First-principles data

Ag2In4Ga [C2/m] / DFT (r2SCAN) / interband ε2 (3 eV) 7.5 / interband ε2 (5 eV) 2.4
CaAc4Se7 [Cm] / r2SCAN+rVV10 / formation energy -2.32 eV/atom
Ag2HgSnTe2Se2 [No. 5] / hybrid DFT (HSE06) / calculated least direct gap 0.45 eV / calculated band gap with spin-orbit coupling 0.28 eV / calculated least direct gap with spin-orbit coupling 0.28 eV
ScMgAu2 [Fm-3m] / DFT (r2SCAN) / mean Bader charge (Sc) 1.66 e / mean Bader charge (Mg) 1.60 e / mean Bader charge (Au) -1.63 e
ScTiGe [No. 129] / DFT (r2SCAN) (remark: metallic, and in good metals electrons carry most of the heat) / bulk over shear modulus 1.61 / longitudinal sound speed 6.20 km/s / transverse sound speed 3.61 km/s / mean sound speed 4.01 km/s / Debye temperature 450 K / minimum lattice thermal conductivity 1.1 W/(m K)
HgBiAs [No. 156] / r2SCAN+rVV10 / net magnetic moment 0.00 μB/atom
Ta2TiO6 [No. 12], C2/m order with 67% unlike pairs / hybrid DFT (HSE06) / net magnetic moment 0.22 μB/atom
ordered Mg0.25Hg0.75Se [No. 215], electrons / HSE06 with spin–orbit coupling / Seebeck coefficient at 900 K (doping 1e+18 per cm³) -293 μV/K / Seebeck coefficient at 900 K (doping 1e+19 per cm³) -146 μV/K
C4H3BrO4 [No. 2] / hybrid DFT (HSE06) / calculated least direct gap 3.87 eV / calculated band gap with spin-orbit coupling 3.82 eV
LaIrSe3 [No. 62] / DFT (r2SCAN) / calculated least direct gap 0.78 eV / calculated band gap with spin-orbit coupling 0.71 eV
TiSn2O4 [No. 135], H_i, in the growth that favours it most / r2SCAN with HSE06 band edges / formation energy with Fermi level in mid gap 1.01 eV
HfSSe, V_S^{0} in a sheet, 36-atom cell / hybrid DFT (HSE06) (remark: doubtful: the k-mesh, or the interpolation on it, may be too coarse) / ionization energy 4.77 eV
Pnma LaYO3(110) on I-42d MgGeP2(100) / r2SCAN+rVV10 with HSE06 band edges / valence offset (film less substrate) -2.24 eV / conduction offset (film less substrate) 2.03 eV
Cd2ZnO3 [No. 44], V_O, site 2b at 0 0.5 0.72 / DD-RSH-CAM (remark: further charges may be stable) / transition level above valence band (+2/+1) 1.74 eV / transition level below conduction band (+2/+1) 0.04 eV / transition level above valence band (+1/0) 1.75 eV / transition level below conduction band (+1/0) 0.03 eV
ordered Ga0.75Al0.25P [No. 121], V_Al / hybrid DFT (HSE06) / transition level above valence band (+3/+1) 0.59 eV / transition level below conduction band (+3/+1) 1.69 eV / transition level above valence band (+1/-2) 1.18 eV / transition level below conduction band (+1/-2) 1.11 eV / transition level above valence band (-2/-3) 1.48 eV / transition level below conduction band (-2/-3) 0.81 eV
ZrRu (111) deposited on rhombohedral Al2O3 (0001) / r2SCAN+rVV10 with HSE06 band edges (remark: this method failed a lab check: a barrier's change between two metals on one substrate) / electron barrier 3.85 eV / hole barrier 4.35 eV
ordered PbS0.75Se0.25 [No. 42], V_Se^{0}, 32-atom cell, from the pure elements / DFT (r2SCAN) / formation energy 2.42 eV
Na3NpS4 [No. 13] / DFT (r2SCAN) / nearest neighbours (Np–S) 2.55 Å / nearest neighbours (Na–S) 2.79 Å
La2AgCu [No. 26] / DFT (r2SCAN) / calculated band gap 0.00 eV
TiTaRe3 [No. 42] / PBEsol+DMFT / largest lasting moment of a d shell in the paramagnet 0.032 μB / largest instantaneous moment of a d shell 1.593 μB / mass enhancement of the quasiparticles 1.024
AlNb3(AsO4)6 [No. 146] / DFT (r2SCAN) (remark: signs depend on the cell's orientation) / ions' part of the Pockels coefficient (r33) 1.26 pm/V / ions' part of the Pockels coefficient (r11) 0.61 pm/V / ions' part of the Pockels coefficient (r22) -0.15 pm/V / ions' part of the Pockels coefficient (r41) -0.11 pm/V / ions' part of the Pockels coefficient (r13) 0.07 pm/V / ions' part of the Pockels coefficient (r51) 0.08 pm/V
AgInTeS(110) slab [No. 24] / DFT (r2SCAN) / surface energy 0.32 J/m2
ordered In0.5Ga0.5Cl3 [No. 5] / HSE06+D3 / volume 25.8 Å³/atom
AuGaS2 [No. 9], H_i, in the growth that favours it most / r2SCAN with HSE06 band edges (remark: further charges may be stable) / formation energy with Fermi level in mid gap 1.71 eV